DFT (r2SCAN) predicts that Al4AuCu [P4/mmm, #123] has a plasma frequency ω_p of 6.90 eV, a r.m.s. Fermi speed of 10.4 ×10⁵ m/s, a ρ_0 × λ of 11.9 ×10⁻¹⁶ Ω m², a minimum plasma frequency of 6.08 eV, a largest principal value of ω_p of 7.28 eV and a product of resistivity and electron mean free path along the most favourable axis of 10.6 ×10⁻¹⁶ Ω m². DFT (r2SCAN) gives P2Pd2Y [P4/nmm, #129] a plasma frequency ω_p of 4.15 eV, a r.m.s. Fermi speed of 6.54 ×10⁵ m/s, a ρ_0 × λ of 19.2 ×10⁻¹⁶ Ω m², a minimum plasma frequency of 2.70 eV, a largest principal value of ω_p of 4.71 eV and a product of resistivity and electron mean free path along the most favourable axis of 14.8 ×10⁻¹⁶ Ω m².